crystal	symmetry	functional	result
Ca2AlO4	I4/mmm	r2SCAN	unit cell volume (Z = 2) 160.6 Å³; volume per atom 11.47 Å³
Pb3S2Se	P-3m1	PBE	unit cell volume 167.7 Å³; number of formula units Z 1
Ca2LaTaO6	C2/m	LDA	unit cell volume 274.2 Å³; number of formula units Z 2
Rb2KVI6	R-3	r2SCAN+U+rVV10	unit cell volume (hexagonal axes) 1268 Å³; number of atoms in the cell 30
hcp yttrium	P63/mmc	MEAM (force field)	unit cell volume 66.35 Å³; number of atoms in the cell 2; volume per atom 33.17 Å³
lithium nickel vanadate (LiNiVO4)	P4122	r2SCAN+U	unit cell volume (Z = 4) 275.2 Å³
Al72PoO71N24	Cm	r2SCAN	unit cell volume (336 atoms) 3095 Å³; volume per atom 9.210 Å³
Ba3BN2I3	P21/m	r2SCAN+rVV10	unit cell volume 640.1 Å³; number of formula units Z 2
BaCoSi2	Pmmn	r2SCAN	unit cell volume 161.8 Å³; number of atoms in the cell 8
Na3NpGe2Te6	C2/m	r2SCAN+rVV10	unit cell volume 711.6 Å³; number of atoms in the cell 24; volume per atom 29.65 Å³
In5GaBi2	Pbam	r2SCAN+rVV10	unit cell volume 425.9 Å³; number of formula units Z 2
LaPd4Cu	Cmmm	PBEsol	unit cell volume 207.8 Å³; number of formula units Z 2
RbLaSe2	R-3m	HSE06	unit cell volume (hexagonal axes, 12 atoms) 410.5 Å³
Pt12AuIn3	P4/mmm	r2SCAN	unit cell volume 257.3 Å³; number of formula units Z 1
Rb2Sc2P2S	I4/mmm	PBEsol	unit cell volume (14 atoms) 379.0 Å³; volume per atom 27.07 Å³
barium orthosilicate (Ba2SiO4)	P63	r2SCAN	unit cell volume 912.8 Å³; number of atoms in the cell 56; volume per atom 16.30 Å³